Calculated properties

[DFT-r2SCAN] VBe7Sn8Sb16 (space group P1): unit cell volume (Z = 1) = 919.4 Å³, volume per atom = 28.73 Å³
[DFT-PBEsol] Mo2TaC2N (space group P-3m1): unit cell volume (6 atoms) = 62.21 Å³
[DFT-r2SCAN] Y2Pt3Si (space group P-1): unit cell volume = 461.8 Å³, number of formula units Z = 4, volume per atom = 19.24 Å³
[DFT-r2SCAN] NaHf2Al7Si (space group P4/nmm): unit cell volume (Z = 2) = 390.3 Å³
[DFT-r2SCAN] Ba15GdSc16O40 (space group Pm): unit cell volume (Z = 1) = 1119 Å³, volume per atom = 15.54 Å³
[mBEEF] BeCdO2 (space group I-42d): unit cell volume = 168.8 Å³, number of formula units Z = 4
[SCAN] WMoSiGe3 (space group Amm2): unit cell volume (12 atoms) = 173.6 Å³
[r²SCAN+U+rVV10] Sm2CoHfO6 (space group P21/c): unit cell volume (20 atoms) = 249.6 Å³
[DFT (LDA)] B2 nickel monoaluminide (space group Pm-3m): unit cell volume = 22.50 Å³, number of formula units Z = 1
[DFT-PBEsol] AcNiBi2 (space group P4/nmm): unit cell volume = 216.6 Å³, number of formula units Z = 2
[DFT-PBEsol] IrRh3 (space group Cmmm): unit cell volume (Z = 2) = 109.0 Å³
[r²SCAN+rVV10] C13H13BrO4S (space group P-1): unit cell volume (64 atoms) = 654.7 Å³, volume per atom = 10.23 Å³
[PBE+D3] spinel manganese thiochromite (space group Fd-3m) (remark: D3 may have made this false): unit cell volume (56 atoms) = 992.9 Å³
[DFT-PBEsol] Ga4AlBN6 (space group P3m1): unit cell volume (Z = 1) = 124.0 Å³
[DFT-r2SCAN] KNa2ZrF8 (space group P2/m): unit cell volume (Z = 1) = 185.9 Å³
[r²SCAN+U] FeVSbO6 (space group P42nm): unit cell volume = 191.5 Å³, number of formula units Z = 2
[r²SCAN+rVV10] GaSiTe3 (space group C2/m): unit cell volume = 615.8 Å³, number of formula units Z = 4
[DFT (LDA)] Ge4C (space group C2/m): unit cell volume (20 atoms) = 343.5 Å³
[PBEsol+D3(BJ)] orthorhombic silicon disulfide (remark: doubtful: it relaxed to a cell whose proportions differ from the given one's by over 8%): unit cell volume (Z = 4) = 264.1 Å³
[PET-OMat-S (machine-learned potential)] NbPt2 (space group Fd-3m): unit cell volume (24 atoms) = 404.0 Å³
[DFT-r2SCAN] Sr4Zn (space group I4/mmm): unit cell volume = 446.5 Å³, number of atoms in the cell = 10, volume per atom = 44.65 Å³
[DFT-PBE] CsPb (space group Pm-3m): unit cell volume = 100.7 Å³, number of atoms in the cell = 2, volume per atom = 50.37 Å³
[r²SCAN+rVV10] Li3Be2I7 (space group C2/m): unit cell volume = 1475 Å³, number of formula units Z = 4
[r²SCAN+rVV10] Zn2CoSe3·8H2O (space group Pmn21): unit cell volume = 706.8 Å³, number of formula units Z = 2, volume per atom = 11.78 Å³
[DFT-PBEsol] Y3Pd2Cu (space group P4/mmm): unit cell volume (6 atoms) = 123.4 Å³
[DFT-HSE06] V3In (space group Pm-3n): unit cell volume = 119.1 Å³, number of atoms in the cell = 8
[HSE06+D3] Ga(NH3)H3 (ammonia gallane) (space group Cmc21): unit cell volume (32 atoms) = 309.4 Å³
[r²SCAN+U] CuOs3O8 (space group Cmmm): unit cell volume = 255.4 Å³, number of formula units Z = 2
[DFT-r2SCAN] NaZr8Al2Sn4N4 (space group Pm): unit cell volume (19 atoms) = 371.8 Å³, volume per atom = 19.57 Å³
[vdW-DF2] LiLuRuH6 (space group F-43m): unit cell volume (36 atoms) = 327.4 Å³, volume per atom = 9.094 Å³
[r²SCAN+D3(BJ)-ATM] La3BiO3 (space group C2/m): unit cell volume (28 atoms) = 625.2 Å³
[DFT-PBEsol] Lu(H2PO2)3 (space group R-3): unit cell volume (hexagonal axes, 96 atoms) = 1169 Å³